## Ga4Se2Te3S in P1
HSE06 results
remark: doubtful: it includes the strain energy of another functional's geometry
formation energy referenced to the Imm2 phases of Ga2SeTe2 and Ga2SeS2: 18.86 meV/atom